At the DFT (LDA) level, Se4 Ti1 Zr1 in P2/m, no. 10 shows a unit cell volume (6 atoms) of 131.1 Å³. At the MACE-MPA-0 (machine-learned potential) level, C1 N2 Zr3 in P6$_{3}$22, no. 182 shows a unit cell volume of 150.0 Å³, a number of atoms in the cell of 12 and a volume per atom of 12.50 Å³. According to PBE+D3(BJ), Al1 Ga1 In2 O6 in P$\bar{6}$m2, no. 187 has a unit cell volume of 116.3 Å³ and a number of atoms in the cell of 10. At the r2SCAN+rVV10 level, Ra3Mg2Sb4 in C2/m shows a unit cell volume (Z = 2) of 671.0 Å³. At the r2SCAN+U level, Ca1 Mn1 O8 P2 Sr1 in P$\bar{1}$, no. 2 shows a unit cell volume of 335.1 Å³, a number of atoms in the cell of 26 and a volume per atom of 12.89 Å³. According to DFT (PBEsol), Al5 Ni1 in C2/m, no. 12 has a unit cell volume (12 atoms) of 175.0 Å³. At the hybrid DFT (HSE06) level, Ruddlesden-Popper Rb$_{3}$Cd$_{2}$Cl$_{7}$ shows a unit cell volume of 736.2 Å³ and a number of atoms in the cell of 24. According to revTPSS, Ag1 Al1 Cs2 H6 in Fm$\bar{3}$m, no. 225 has a unit cell volume of 580.6 Å³ and a number of atoms in the cell of 40. According to DFT (PBE), Ba2TiRuO6 in P4/mmm has a unit cell volume (Z = 1) of 129.9 Å³. According to DFT (PBEsol), Bi1 I6 In1 Rb2 in R$\bar{3}$, no. 148 has a unit cell volume (hexagonal axes) of 1391 Å³, a number of formula units Z of 3 and a volume per atom of 46.38 Å³. At the hybrid DFT (HSE06) level, TaNbRu6 in P4/mmm shows a unit cell volume of 114.2 Å³ and a number of formula units Z of 1. At the r2SCAN+U level, Li3 Mo2 Na1 O12 Tc2 in Pn$\bar{3}$, no. 201 shows a unit cell volume of 412.0 Å³ and a number of formula units Z of 2. According to hybrid DFT (HSE06), Ir4Bi3AsS4 in R3 has a unit cell volume (hexagonal axes) of 669.7 Å³, a number of atoms in the cell of 36 and a volume per atom of 18.60 Å³. At the DFT (r2SCAN) level, TaRh2Pt6 in P42/mnm shows a unit cell volume of 271.3 Å³, a number of atoms in the cell of 18 and a volume per atom of 15.07 Å³. At the PET-OMat-S (machine-learned potential) level, Co3 Mn4 Pt1 in Im$\bar{3}$m, no. 229 shows a unit cell volume of 201.8 Å³ and a number of atoms in the cell of 16. According to DFT (r2SCAN), Co2 Pd7 Te6 in C2, no. 5 has a unit cell volume of 631.5 Å³, a number of atoms in the cell of 30 and a volume per atom of 21.05 Å³.